BiF3 in #62 by PET-OMAD-S (machine-learned potential) => unit-cell volume (16 atoms) 223.1 Å³
Ti6Ge2Pt in #189 by DFT (PBEsol) => conventional cell volume 144.3 Å³, number of atoms in the cell 9